Calculated properties

| Crystal | Symmetry | System | Functional | Remark | Result |
|---|---|---|---|---|---|
| GeO₅Sr₃ | P4/ncc, tetragonal | nitrogen dopant on an oxygen site, Wyckoff position 16g (0.16, 0.58, 0.4), chemical potential limit giving the lowest defect formation energy | r²SCAN with HSE06 band edges | - | E_form at the VBM (q = +1) 1.75 eV; E_form at the VBM (q = 0) 2.48 eV; E_form at the VBM (q = -1) 3.95 eV |
| SrMg₂Sb₂ (strontium magnesium antimonide) | P3̄m1, trigonal | hydrogen interstitial, optimal growth conditions for forming the defect | r²SCAN+rVV10 with HSE06 band edges | - | E_form at the VBM (q = +1) 1.26 eV; E_form at the VBM (q = -1) 2.22 eV |
| wolframite-type indium orthoniobate | - | tin dopant on an indium site, optimal growth conditions for forming the defect | r²SCAN with HSE06 band edges | - | E_form at the VBM (q = +1) -3.38 eV |
| tetragonal silver indium diselenide | - | indium-on-selenium antisite defect, optimal growth conditions for forming the defect | r²SCAN+rVV10 with HSE06 band edges | - | E_form at the VBM (q = +3) 1.81 eV; E_form at the VBM (q = +2) 1.80 eV; E_form at the VBM (q = +1) 1.83 eV; E_form at the VBM (q = 0) 2.66 eV; E_form at the VBM (q = -1) 3.85 eV |
| M'-type yttrium orthotantalate | - | zirconium dopant on an yttrium site, optimal growth conditions for forming the defect | r²SCAN with HSE06 band edges | - | E_form at the VBM (q = +1) -3.93 eV; E_form at the VBM (q = 0) 0.84 eV; E_form at the VBM (q = -1) 6.41 eV |
| MgCdTe₂ (magnesium cadmium telluride) | P4̄m2, tetragonal | magnesium-on-cadmium antisite defect, optimal growth conditions for forming the defect | r²SCAN+rVV10 with HSE06 band edges | - | E_form at the VBM (q = +2) 0.83 eV; E_form at the VBM (q = 0) -0.01 eV |
| CaMgSi₂O₆ (calcium magnesium disilicate) | C2/c, monoclinic | silicon-on-magnesium antisite defect, optimal growth conditions for forming the defect | r²SCAN with HSE06 band edges | further charges may be stable | E_form at the VBM (q = +2) -6.72 eV; E_form at the VBM (q = +1) -2.06 eV; E_form at the VBM (q = 0) 2.66 eV |
| ZnGa2O4 | Imma | interstitial Zn, in the growth that favours it most | r²SCAN with HSE06 band edges | further charges may be stable | E_form at the VBM (q = 0) 4.75 eV |
| BaCu2Se2 | Pnma | Br on Se's site, site 4c at 0.34 0.25 0.46, in the growth that favours it most | r²SCAN with HSE06 band edges | further charges may be stable | E_form at the VBM (q = +1) 0.94 eV; E_form at the VBM (q = 0) 2.62 eV |
| Hf₃Ni₄Bi₄ intermetallic | I4̄2m, tetragonal | nitrogen dopant on a bismuth site, 4c site at fractional coordinates (0, 0.5, 0), growth optimized for forming this defect | r²SCAN with HSE06 band edges | further charges may be stable | E_form at the VBM (q = -1) 5.91 eV; E_form at the VBM (q = -2) 6.08 eV; E_form at the VBM (q = -3) 6.75 eV; E_form at the VBM (q = -4) 7.44 eV |
| Ba2CaAl2As4 | C2/m | Pm on Ca's site, in the growth that favours it most | r²SCAN+rVV10 with HSE06 band edges | - | E_form at the VBM (q = +1) -0.41 eV; E_form at the VBM (q = 0) 0.41 eV |
| Ba₃(AsO₄)₂ (barium orthoarsenate) | R3̄m, rhombohedral | hydrogen interstitial, optimal growth conditions for forming the defect | r²SCAN with HSE06 band edges | - | E_form at the VBM (q = +1) -2.42 eV; E_form at the VBM (q = 0) 2.31 eV; E_form at the VBM (q = -1) 6.12 eV |
| Ba2ZrTiO6 | Fm-3m | Ti on Zr's site, in the growth that favours it most | r²SCAN with HSE06 band edges | further charges may be stable | E_form at the VBM (q = -1) 3.89 eV |
| half-Heusler DyPtSb | - | missing dysprosium atom, optimal growth conditions for forming the defect | r²SCAN with HSE06 band edges | - | E_form at the VBM (q = 0) 2.21 eV; E_form at the VBM (q = -1) 2.23 eV; E_form at the VBM (q = -2) 2.27 eV; E_form at the VBM (q = -3) 2.37 eV |
| Ag₃Ge₃P₆Sn₂ | I4̄3m, cubic | nitrogen dopant on a phosphorus site, optimal growth conditions for forming the defect | r²SCAN with HSE06 band edges | - | E_form at the VBM (q = 0) 2.01 eV; E_form at the VBM (q = -2) 3.80 eV |
| Ti₃Sn₇O₂₀ (titanium tin oxide) | Cmmm, orthorhombic | missing tin atom, 4l site at (0, 0.5, 0.1), under the defect's most favorable growth conditions | r²SCAN with HSE06 band edges | - | E_form at the VBM (q = +2) 6.07 eV; E_form at the VBM (q = +1) 5.78 eV; E_form at the VBM (q = 0) 7.11 eV; E_form at the VBM (q = -1) 8.48 eV; E_form at the VBM (q = -4) 12.79 eV |
| 2H-MoS2 | P63/mmc | interstitial H, in the growth that favours it most | r²SCAN+rVV10 with HSE06 band edges | The perfect crystal gains by a distortion that a defect or a carrier set off in another calculation, so it is probably unstable at 0 K, and these numbers are for the undistorted form | E_form at the VBM (q = +1) 1.34 eV; E_form at the VBM (q = -1) 3.51 eV |
| Cu₂InAlS₄ (copper indium aluminum sulfide) | I4̄2m, tetragonal | fluorine dopant on a sulfur site, optimal growth conditions for forming the defect | r²SCAN with HSE06 band edges | - | E_form at the VBM (q = +1) 0.79 eV; E_form at the VBM (q = 0) 1.96 eV; E_form at the VBM (q = -1) 3.20 eV |
| AsGe₂Hg₂P₃ | C2, monoclinic | hydrogen interstitial, optimal growth conditions for forming the defect | r²SCAN with HSE06 band edges | - | E_form at the VBM (q = +1) 0.76 eV; E_form at the VBM (q = 0) 1.25 eV |
| AsPSnZn | I2₁2₁2₁, orthorhombic | missing phosphorus atom, optimal growth conditions for forming the defect | r²SCAN with HSE06 band edges | further charges may be stable | E_form at the VBM (q = 0) 1.35 eV; E_form at the VBM (q = -1) 2.05 eV |
| Ba₃Al₃As₅ (barium aluminum arsenide) | R3̄c, rhombohedral | cobalt dopant on an aluminum site, lattice site 18e (0.27, 0, 0.25), growth environment where the defect forms most readily | r²SCAN+rVV10 with HSE06 band edges | - | E_form at the VBM (q = +2) 1.30 eV; E_form at the VBM (q = 0) 0.97 eV; E_form at the VBM (q = -1) 1.47 eV; E_form at the VBM (q = -2) 2.79 eV; E_form at the VBM (q = -3) 5.00 eV; E_form at the VBM (q = -4) 7.62 eV |
| WS₂ (tungsten disulphide) | P6̄m2, hexagonal | tungsten-on-sulfur antisite defect, Wyckoff site 2h, x = 1/3, y = 2/3, z = 0.08, optimal growth conditions for forming this defect | r²SCAN+rVV10 with HSE06 band edges | - | E_form at the VBM (q = +1) 4.23 eV; E_form at the VBM (q = 0) 5.03 eV; E_form at the VBM (q = -1) 6.80 eV |
| CuP₃Si₂ | Cc, monoclinic | terbium dopant on a copper site, optimal growth conditions for forming the defect | r²SCAN with HSE06 band edges | further charges may be stable | E_form at the VBM (q = +2) 2.50 eV; E_form at the VBM (q = +1) 3.19 eV; E_form at the VBM (q = 0) 4.12 eV |
| ZnInGaO₄ (IGZO) | R3m, rhombohedral | titanium dopant on a gallium site, optimal growth conditions for forming the defect | r²SCAN with HSE06 band edges | further charges may be stable | E_form at the VBM (q = 0) 0.40 eV |
| SiSe₂ (silicon(IV) selenide) | P2₁/c, monoclinic | arsenic dopant on a selenium site, lattice site 4e (0.49, 0.19, 0.73), growth environment where the defect forms most readily | r²SCAN+rVV10 with HSE06 band edges | - | E_form at the VBM (q = +1) 0.46 eV; E_form at the VBM (q = 0) 1.07 eV; E_form at the VBM (q = -1) 2.71 eV |
| Cu2ZnSiTeS3 | Cm | N on S's site, site 2a at 0.86 0 0.71, in the growth that favours it most | r²SCAN with HSE06 band edges | further charges may be stable | E_form at the VBM (q = -1) 3.06 eV |
| orthorhombic Cu₈Se₆Si | - | missing silicon atom, optimal growth conditions for forming the defect | r²SCAN with HSE06 band edges | By its imaginary polar vibration the perfect crystal would distort at 0 K, and these numbers are for the undistorted form | E_form at the VBM (q = -4) 4.54 eV |
| sulvanite-type copper vanadium telluride | - | vanadium-on-copper antisite defect, optimal growth conditions for forming the defect | r²SCAN+rVV10 with HSE06 band edges | - | E_form at the VBM (q = +2) 1.26 eV; E_form at the VBM (q = +1) 0.94 eV; E_form at the VBM (q = 0) 1.37 eV; E_form at the VBM (q = -1) 2.17 eV; E_form at the VBM (q = -2) 3.22 eV |
| Al4SiO8 | C2/m | Co on Al's site, site 4i at 0.24 0 0.64, in the growth that favours it most | r²SCAN with HSE06 band edges | - | E_form at the VBM (q = -1) 3.93 eV; E_form at the VBM (q = -2) 10.43 eV |
| Mg₂CdSe₃ (magnesium cadmium selenide) | Cc, monoclinic | lithium dopant on a magnesium site, at (0, 0.08, 0) on Wyckoff site 4a, growth optimized to form this defect | r²SCAN+rVV10 with HSE06 band edges | - | E_form at the VBM (q = +1) 0.91 eV; E_form at the VBM (q = 0) 1.06 eV; E_form at the VBM (q = -1) 1.81 eV |
| LiMg₂RuH₇ (lithium magnesium ruthenium hydride) | P6₃/mmc, hexagonal | copper dopant on a magnesium site, reservoirs: phases into which the host would decompose | r²SCAN with HSE06 band edges | further charges may be stable | E_form at the VBM (q = +3) -2.21 eV; E_form at the VBM (q = +2) -0.94 eV; E_form at the VBM (q = +1) 0.08 eV; E_form at the VBM (q = 0) 3.42 eV; E_form at the VBM (q = -1) 5.13 eV; E_form at the VBM (q = -3) 14.51 eV |
| Cu2MgSiSe4 | Pmn21 | Mg on Cu's site, in the growth that favours it most | r²SCAN with HSE06 band edges | further charges may be stable | E_form at the VBM (q = +1) -0.09 eV; E_form at the VBM (q = -1) 4.45 eV |